{"formula": "ScTiCu", "sg": "P4/nmm", "xc": "DFT (r2SCAN)", "phonon-limited in-plane resistivity ρab at room temperature [μΩ·cm]": 55.93, "phonon resistivity ρph parallel to c at room temperature [μΩ·cm]": 118.4, "electron-phonon coupling parameter": 0.908, "electron MFP at room temperature [nm]": 1.600}
{"formula": "ScCuSn", "sg": "P6₃mc", "xc": "DFT (PBEsol)", "remark": "doubtful", "phonon-limited in-plane resistivity ρab at room temperature [μΩ·cm]": 14.97, "phonon resistivity ρph parallel to c at room temperature [μΩ·cm]": 40.94, "electron-phonon coupling parameter": 0.070, "electron MFP at room temperature [nm]": 27.75}
{"formula": "IrRh", "sg": "P4/mmm", "xc": "DFT (r2SCAN)", "phonon-limited in-plane resistivity ρab at room temperature [μΩ·cm]": 5.365, "phonon resistivity ρph parallel to c at room temperature [μΩ·cm]": 5.443, "electron-phonon coupling parameter": 0.436, "electron MFP at room temperature [nm]": 7.297}
{"formula": "Zr₄SnC₂Se", "sg": "P-6m2", "xc": "DFT (r2SCAN)", "phonon-limited in-plane resistivity ρab at room temperature [μΩ·cm]": 21.57, "electron-phonon coupling parameter": 0.406, "electron MFP at room temperature [nm]": 7.231}